First-principles data

formula	symmetry	system	functional	remark	result
Sn₂Cd₃S₂Te₃	C2/m	at the lattice parameters of Sn₂Ge₃S₂Te₃	PBEsol	-	mean nearest-neighbour distance 2.852 Å; mean first-shell distance at the Cd site 2.913 Å
TaMo5	P-3m1	(10-10) surface, 11.6 Å film	r2SCAN	-	mean nearest-neighbour distance 2.628 Å; slab thickness between the outermost nuclei 10.06 Å; minimum interatomic distance 2.499 Å
AuRh3	P-6m2	on the lattice of IrRh3	r2SCAN	-	mean nearest-neighbour distance 2.624 Å; average Au-site bond length (12 nearest neighbors) 2.744 Å
Pd₅Ni₄(001) slab	Immm	10.8 Å thin film	r2SCAN	-	mean nearest-neighbour distance 2.561 Å; slab thickness between the outermost nuclei 9.465 Å; minimum interatomic distance 2.510 Å
Ti₂PtLiIn₂	P6̄m2	at the lattice parameters of Ti₂PtPdIn₂	r2SCAN	-	mean nearest-neighbour distance 2.703 Å; average Li-site bond length (11 nearest neighbors) 2.886 Å
Ti₄AlN₂S	P6̄m2	at the lattice parameters of Ti₄AlC₂S	r2SCAN	-	mean nearest-neighbour distance 2.263 Å; average N-site bond length (6 nearest neighbors) 2.123 Å
boron nitride	Fmm2	+3% shear, axes [100] and [010]	r²SCAN+rVV10	-	mean nearest-neighbour distance 1.443 Å; distance from nitrogen to the closest atom in its first coordination shell 1.443 Å; longest N bond length in the first coordination shell 1.444 Å
B2 cobalt aluminide	Pm3̄m	+1.5% shear, axes [001] and [110]	r2SCAN	-	mean nearest-neighbour distance 2.428 Å; distance from aluminum to the closest atom in its first coordination shell 2.428 Å; longest Al bond length in the first coordination shell 2.462 Å
cadmium aluminum selenide	I4̄	at the lattice parameters of CdAl₂S₄	r2SCAN	-	mean nearest-neighbour distance 2.378 Å; average Se-site bond length (3 nearest neighbors) 2.426 Å
Ti2Ru5Al3	P2/m	(110) surface, 5.5 Å film	r2SCAN	-	mean nearest-neighbour distance 2.457 Å; slab thickness between the outermost nuclei 4.804 Å; minimum interatomic distance 2.358 Å
chromium disilicide	Fddd	+2.25% shear, axes [010] and [100]	HSE06	-	mean nearest-neighbour distance 2.440 Å; distance from chromium to the closest atom in its first coordination shell 2.440 Å; longest Cr bond length in the first coordination shell 2.532 Å
RhPt₈Pd₂(001) slab	C2/m	5.9 Å thin film	r2SCAN	-	mean nearest-neighbour distance 2.647 Å; slab thickness between the outermost nuclei 4.984 Å; minimum interatomic distance 2.553 Å
Pt2In3	P-3m1	-3% uniaxial strain along [11-20], other dimensions held	r2SCAN	-	mean nearest-neighbour distance 2.718 Å; distance from platinum to the closest atom in its first coordination shell 2.712 Å; longest Pt bond length in the first coordination shell 3.240 Å
Fe₄CoNi₁₅	P4/mmm	uniaxially strained by -3% along [110], zero transverse strain	PBEsol	-	mean nearest-neighbour distance 2.387 Å; distance from nickel to the closest atom in its first coordination shell 2.387 Å; longest Ni bond length in the first coordination shell 2.461 Å
CoNiCu2	P-6m2	(11-20) surface, 3.7 Å film	r2SCAN	-	mean nearest-neighbour distance 2.352 Å; slab thickness between the outermost nuclei 2.412 Å; minimum interatomic distance 2.187 Å
W3MoO12	I4mm	-	r2SCAN	doubtful: two programs disagree under PBEsol	mean nearest-neighbour distance 1.820 Å
Rb₄Hg₂O(010) slab	C2/m	6.3 Å thin film	r2SCAN	-	mean nearest-neighbour distance 2.717 Å; slab thickness between the outermost nuclei 5.775 Å; minimum interatomic distance 2.478 Å
LaSnO(100) slab	P4/nmm	10.1 Å thin film	r2SCAN	-	mean nearest-neighbour distance 2.533 Å; slab thickness between the outermost nuclei 8.205 Å; minimum interatomic distance 2.262 Å
Zr₃Rh₂AuAl₃(101̄0) slab	P6̄2m	18.8 Å thin film	r2SCAN	-	mean nearest-neighbour distance 2.668 Å; slab thickness between the outermost nuclei 17.31 Å; minimum interatomic distance 2.580 Å
C14 YOs₂	-	under biaxial strain of +3.6% in the (0001) plane, other dimensions fixed	r2SCAN	-	mean nearest-neighbour distance 2.833 Å; distance from yttrium to the closest atom in its first coordination shell 3.185 Å; longest Y bond length in the first coordination shell 3.368 Å
Ta₂MoRu₈Ni	P3m1	at the lattice parameters of Ta₂MoCo₈Ni	r2SCAN	-	mean nearest-neighbour distance 2.450 Å; mean first-shell distance at the Ru site 2.587 Å
chalcopyrite AgInS2	I-42d	+1.5% shear strain between [100] and [001]	HSE06	-	mean nearest-neighbour distance 2.500 Å; distance from silver to the closest atom in its first coordination shell 2.576 Å; longest Ag bond length in the first coordination shell 2.585 Å
CaRu₃B₂	P6/mmm	at the lattice parameters of CaCo₃B₂	r2SCAN	-	mean nearest-neighbour distance 2.144 Å; average Ru-site bond length (4 nearest neighbors) 2.025 Å
Y₂Mn₃FeSi₄	P4̄m2	+1.5% shear, axes [001] and [110]	PBEsol	-	mean nearest-neighbour distance 2.446 Å; distance from silicon to the closest atom in its first coordination shell 2.300 Å; longest Si bond length in the first coordination shell 2.471 Å